* Cd₃HgS₂Se₂ (No. 160): PET-OMat-S (machine-learned potential) minimum optical phonon frequency ω_min at the Γ point (imaginary modes negative) 23.27 cm^-1
* Bi₇Ta₃O₁₈ (No. 12), O vacancy (VO), Wyckoff site 8j, x = 0.19, y = 0.2, z = 0.92, optimal growth conditions for forming the defect: r2SCAN with HSE06 band edges (remark: further charges may be stable; The perfect crystal gains by a distortion that a defect or a carrier set off in another calculation, so it is probably unstable at 0 K, and these numbers are for the undistorted form) formation energy (EF = Eg/2) 0.46 eV